First-principles data

| formula | space group | functional | average distance between Ru and its 12 nearest neighbours [Å] |
|---|---|---|---|
| TiCrRu5Ir | #38 | DFT (r2SCAN) | 2.680 |